formula  theory  m*_DOS,e [m_0]  hole DOS mass [m_0]  minimum CB to CB+1 separation ΔE_min around the CBM [eV]  lightest principal electron mass [m_0]  m*e along the heaviest axis [m_0]  energy separation between the CBM and the opposite-spin conduction band edge [eV]
wurtz-stannite Ag2CdGeS4  r²SCAN  0.17  1.28  1.11  0.18  0.19  0.00